First-principles data

SevenNet-l3i5+D3(BJ) (machine-learned potential) predicts that TeSeO4 (space group C2221) has a cell volume V (Z = 4) of 347.9 Å³ and a volume per atom of 14.50 Å³.
DFT (r2SCAN) predicts that Ta4Si (space group Fmmm) has a cell volume V (Z = 16) of 1366 Å³.
PET-OMAD-S+D3(BJ) (machine-learned potential) gives cubic perovskite lead titanium oxide a cell volume V (5 atoms) of 59.03 Å³.
PET-OMAD-S (machine-learned potential) gives Al2Ir6B (space group No. 225) a cell volume V of 483.3 Å³ and a number of formula units Z of 4.
PET-OMat-S (machine-learned potential) gives CuCo2MnN (space group No. 123) a cell volume V (Z = 1) of 51.67 Å³.
r2SCAN+D4 gives C4H21NO6 (space group P21/m) a cell volume V of 490.1 Å³ and a number of atoms in the cell of 64.
HSE06+D3(BJ) gives HRhSe2 (space group Pmn21) a cell volume V of 137.0 Å³ and a number of formula units Z of 2.
hybrid DFT (HSE06) gives Bi4Y4GdLa3 (space group No. 12) a cell volume V of 736.1 Å³, a number of atoms in the cell of 24 and a volume per atom of 30.67 Å³.
DFT (r2SCAN) gives SnInCuTe3Se (space group No. 1) a cell volume V (Z = 1) of 221.6 Å³.
hybrid DFT (HSE06) gives V5Si (space group No. 65) a cell volume V of 154.2 Å³ and a number of atoms in the cell of 12.
DFT (PBEsol) gives ZnPb2Se2Te (space group No. 164) a cell volume V of 157.5 Å³, a number of atoms in the cell of 6 and a volume per atom of 26.24 Å³.
hybrid DFT (HSE06) predicts that MgZn2P2 (space group P-3m1) has a cell volume V of 87.45 Å³, a number of formula units Z of 1 and a volume per atom of 17.49 Å³.
WC predicts that Ni5S (space group No. 12) has a cell volume V (12 atoms) of 128.3 Å³.
CHGNet 0.3.0 (machine-learned potential) predicts that SnCdO2 (space group No. 107) (remark: doubtful: it relaxed to a cell whose proportions differ from the given one's by over 8%) has a cell volume V (8 atoms) of 180.6 Å³.
SevenNet-0 (machine-learned potential) gives Hg4Cd3Se2Te5 (space group No. 160) a cell volume V (hexagonal axes, Z = 3) of 1463 Å³.
hybrid DFT (HSE06) predicts that InAg6Ba2 (space group No. 164) has a cell volume V (Z = 1) of 231.0 Å³.
PET-OMAD-S+D3(BJ) (machine-learned potential) predicts that ScSbSe3 (space group No. 160) has a cell volume V (hexagonal axes) of 349.8 Å³, a number of formula units Z of 3 and a volume per atom of 23.32 Å³.
DFT (r2SCAN) gives NbScN2 (space group No. 187) a cell volume V of 175.5 Å³, a number of formula units Z of 4 and a volume per atom of 10.97 Å³.
DFT (LDA) predicts that NbAu7 (space group Im-3m) has a cell volume V (16 atoms) of 271.0 Å³.
r2SCAN+U gives potassium nickel(IV) periodate (KNiIO6) (space group No. 149) a cell volume V (9 atoms) of 129.1 Å³.
r2SCAN+U+rVV10 gives Ga2TiI8 (space group C2/m) a cell volume V of 859.8 Å³, a number of formula units Z of 2 and a volume per atom of 39.08 Å³.
MACE-MPA-0 (machine-learned potential) predicts that Al4N2PAs (space group No. 6) has a cell volume V of 124.5 Å³ and a number of atoms in the cell of 8.
PET-OMat-S (machine-learned potential) predicts that Al2Ag4La (space group No. 139) has a cell volume V (Z = 2) of 275.4 Å³ and a volume per atom of 19.67 Å³.
SevenNet-0 (machine-learned potential) gives AgPtMo2 (space group No. 25) a cell volume V (Z = 1) of 63.32 Å³ and a volume per atom of 15.83 Å³.
rev-vdW-DF2 gives SnMoTe4 (space group No. 156) a cell volume V of 170.3 Å³ and a number of atoms in the cell of 6.
MACE-MPA-0 (machine-learned potential) gives AlAuMgCa (space group No. 12) a cell volume V of 354.6 Å³, a number of atoms in the cell of 16 and a volume per atom of 22.16 Å³.
DFT (r2SCAN) predicts that strontium pyroniobate (Sr2Nb2O7) (space group No. 63) has a cell volume V (44 atoms) of 616.7 Å³ and a volume per atom of 14.02 Å³.
hybrid DFT (HSE06) gives BiIn2LiSe2 (space group No. 119) a cell volume V of 360.4 Å³ and a number of formula units Z of 2.
DFT (PBEsol) gives La2Y2Sc3AlO12 (space group P-4) a cell volume V of 239.8 Å³ and a number of atoms in the cell of 20.
hybrid DFT (HSE06) gives orthorhombic lanthanum orthotantalate a cell volume V of 328.4 Å³ and a number of atoms in the cell of 24.
DFT (PBEsol) gives IrGe (space group No. 62) a cell volume V of 123.6 Å³ and a number of formula units Z of 4.
SCAN+rVV10 gives Pb3Sn3Si2 (space group No. 156) a cell volume V (Z = 1) of 258.1 Å³.